InGaAlAs3 (space group Cm)
functional: SevenNet-l3i5 (machine-learned potential)
unit-cell volume: 307.3 Å³
number of atoms in the cell: 12

tetragonal MoPd7 (space group I4/mmm)
functional: DFT-r2SCAN
volume of the unit cell (Z = 2): 238.4 Å³

Hf3Cu4Ge2 (space group P-62m)
functional: DFT-r2SCAN
unit-cell volume (9 atoms): 138.5 Å³

NbMoAl10 (space group R-3)
functional: SevenNet-0 (machine-learned potential)
cell volume V (hexagonal axes): 569.4 Å³
number of atoms in the cell: 36